Computed values

With r²SCAN, we obtain for a (211)-oriented surface of ReAl₁₂ [#204] (terminated by a half-occupied layer of Al, with Al beneath) a scalar surface stress ½ Tr f (positive if tensile) of 1.0 N/m.
Calculations on a self-trapped electron polaron in KErO₂ [#166] with r²SCAN (remark: no self-trapped carrier was found) yield an energy gain of the trapped state over the delocalized state of 0.00 eV.
With r²SCAN, we obtain for CaSc₅Se₆ [#12] a Ca 3d contribution to N(EF) in states per eV per Ca atom of 0.24, a Sc 3d contribution to N(EF) in states per eV per Sc atom of 1.01 and a Se 4p contribution to N(EF) in states per eV per Se atom of 0.057.
With r2SCAN+rVV10, we obtain for ZnAlSb₂ [#122] a color coordinate L* of 45, an a* (CIELAB colour) of 2, a yellowness (b*) of -25 and a CIE 1976 a,b chroma of 25.
Calculations on Na₂AuCoO₄ [#6] (+2% biaxial strain in the (100) plane) with MS1 yield a largest local spin magnetic moment μ_spin of 1.677 Bohr magnetons.
Calculations on TiPd4Au4 [I4/mmm] with r²SCAN yield a bulk resistivity times mean free path along the axis where the product is largest of 19.4 ×10⁻¹⁶ Ω m².
With PET-OMat-S (machine-learned potential), we obtain for ordered Na₀.₈Li₀.₂I [#71] (remark: without LO-TO splitting) a highest-frequency Γ mode without LO–TO splitting of 197 1/cm.
With r2SCAN+rVV10, we obtain for Ba2SbAt [R-3m] an E_hull of 0.0 meV per atom, a density of 5.41 g/cc and a ΔEf with SOC of -1.522 eV atom⁻¹.
With PBEsol, we obtain for Mg substituting for Sc (site 2 of 3) in Y2Sc3AlN6 [C2] (1 in 12) a ΔE_sub of 3.23 eV.
Calculations on Rb2SrZn2Se4 [C2/m] with r2SCAN+rVV10 shifted to the HSE06 gap yield a static index of refraction (electronic only) of 2.17, an ε_inf of 4.71, a 589 nm refractive index of 2.28, a double refraction at long wavelengths of 0.055, a birefringence Δn at 589 nm of 0.060 and an energy at which direct absorption first reaches 1 per micrometre of 2.88 eV.
With r²SCAN, we obtain for AgCuIn₁₀S₁₆ [#115] a stiffness matrix element C11 of 118 GPa, a stiffness matrix element C12 of 39.5 GPa, a stiffness matrix element C13 of 65.3 GPa, a stiffness matrix element C33 of 92.1 GPa, a stiffness matrix element C44 of 38.6 GPa and a stiffness matrix element C66 of 13.6 GPa.
Calculations on Dy₂SiO₄Se [#57] with r²SCAN yield a volume per atom of 14.0 Å³ per atom.
With r2SCAN+U, we obtain for K₂Na₄Co₂O₅ [#136] an electron mass m* in the basal (ab) plane of 0.70 mₑ and an effective electron mass in the c direction of 0.66 mₑ.
With r2SCAN with HSE06 band edges, we obtain for Ca vacancy in Ca2PtSnO6 [P21/c] (remark: further charges may be stable) a full width at half maximum of the emission band at 300 K for electron capture at charge -1 of 0.48 eV.
With r2SCAN+rVV10 with HSE06 band edges, we obtain for a Se vacancy in příbramite (CuSbSe₂) (site 4c at 0.12 0.25 0.32) (remark: further charges may be stable) a zero-phonon line (ZPL) for hole capture at q = +1 of 0.90 eV, a reorganization energy for hole capture by the q = +1 defect of 0.23 eV, an average phonon energy ⟨ħω⟩ for hole trapping at a defect of charge +1 of 7 meV, a lower limit on the Huang–Rhys factor for hole capture by a center of charge +1 of 34.0, a classical activation barrier to radiationless hole capture at a centre of charge +1 of 0.50 eV and a PL peak position for radiative hole capture by the +1 charge state of 0.67 eV.
Calculations on Nb₂WSe₆ [#12] with r2SCAN+rVV10 yield a Nb 4d contribution to N(EF) in states per eV per Nb atom of 0.45, a W 5d contribution to N(EF) in states per eV per W atom of 0.54 and a Se 4p contribution to N(EF) in states per eV per Se atom of 0.19.